Calculated properties

At the r2SCAN+D3(BJ)-ATM level, α-Nb3Br8 shows a volume of the conventional unit cell (22 atoms) of 572.7 Å³.
According to PET-OMat-S (machine-learned potential), orthorhombic Sc2Cu4AlGa5 (space group Cmmm) has a unit cell volume of 380.4 Å³, a number of atoms in the cell of 24 and a volume per atom of 15.85 Å³.
According to r²SCAN, tetragonal Ca2LaCP (space group P4mm) has a volume of the conventional unit cell (Z = 1) of 128.1 Å³.
At the PBEsol level, monoclinic Hf3Zr3Ir4Cu2 (space group C2/m) (remark: doubtful: it relaxed to a cell whose proportions differ from the given one's by over 8%) shows a unit-cell volume of 408.8 Å³ and a number of atoms in the cell of 24.